Calculated properties

Calculations on Fe2RaOS2 (Pmmn) with r²SCAN yield a ΔH_f of -1.4 eV/atom.
Calculations on I-42d ZnGeP2(100) on I-42d CaGeN2(001) with r2SCAN+rVV10 yield a work per unit area to separate the interface into two free surfaces of 1.80 J/m2, a shortest film–substrate distance of 1.67 angstrom and an interface dipole potential step ΔV of 1.70 eV.
With r²SCAN, we obtain for Mo3NaSe3 (P63/m) a number of 4d electrons per molybdenum atom in filled states of 5.2, a normalized first moment of the occupied Mo 4d projected density of states about E_F of -3.32 eV, a number of 4p electrons per selenium atom in filled states of 4.6 and a normalized first moment of the occupied Se 4p projected density of states about E_F of -4.12 eV.
Calculations on MgHgSe2 (P3m1) (at 300 K) with r2SCAN+rVV10 yield a median heat-carrier speed in the most thermally conductive direction of 1.5 km s⁻¹ and a median lifetime of the phonons responsible for heat conduction along the easiest heat-flow direction of 4.6 ps.
Calculations on fluorite plutonia(331) surface (terminated by O over Pu, from the bulk band edges) with r²SCAN yield a VBM depth below vacuum of 4.7 eV.
Calculations on GaAlNP (P1) (+2.25% uniaxial strain along [100], other dimensions held) with GGA-PBEsol yield a wavenumber of the lowest-lying optical phonon at the Brillouin zone centre (negative if imaginary) of 104.9 cm^-1.
With r2SCAN with HSE06 band edges, we obtain for N on S's site in Be2TeS (I-42d) (in the growth that favours it most) (remark: further charges may be stable) a formation energy with the Fermi level at midgap of 1.04 eV.
As measured, Ga2Mg (phase not stated) has a formation enthalpy of -34.2 kJ/mol (referred to solid Mg and solid Ga). Calculations on Ga2Mg (R32) with DFT-LDA yield a ΔH_f of 0.0 eV/atom.
With diffusion Monte Carlo on cohesion (with LDA's fixed nodes, against r2SCAN+rVV10), we obtain for SbSeBr (antimony selenide bromide) (Pnma) a DMC correction to the cohesive energy of -0.15 eV/atom.
With r²SCAN, we obtain for MgRhPt3 (Cmcm) a bare conduction-electron plasma energy E_p of 4.21 eV, a smallest principal Drude plasma energy ħω_p of 2.84 eV, a localised surface plasmon Q factor (−ε_1/ε_2) for 633 nm light of 0.41, an opaque-surface solar absorptance α_sol of 30 %, a light transmittance τ_v of a 10 nm layer of 15 % and a spectral extent of optical hyperbolicity of 0.00 eV.
With r2SCAN+rVV10, we obtain for Au2NiBa8 (C2/m) a nearest-neighbour bond length d(Ba–Ni) of 3.01 angstrom and a nearest-neighbour bond length d(Ba–Au) of 3.21 angstrom.
With OFR2, we obtain for AlTi4C2Te (P-6m2) a density of states within about 0.2 eV of the Fermi energy of 0.311 states/eV per atom.
Calculations on PbLiKO3 (P21/m) with HSE yield a calculated E_g (direct) of 2.81 eV, a calculated E_g (with SOC) of 2.70 eV and a calculated lowest direct bandgap including spin-orbit interaction of 2.83 eV.
Calculations on C10H14NO5P (P21) with HSE yield a calculated bandgap of 4.6 eV.
Calculations on Cu2Te2O5Br2 (P-4) (at 300 K) with r²SCAN yield a phonon frequency at 50% of cumulative κ_lat (grain size 100 nm) of 33 cm^-1 and a phonon frequency at 90% of cumulative κ_lat (grain size 100 nm) of 212 cm^-1.
With r²SCAN, we obtain for SrRa2F6 (Immm) a calculated bandgap of 6.7 eV.